DFT results

At the DFT-r2SCAN level, TaW4Mo3 (Pmmm) shows a bulk modulus of 288 GPa.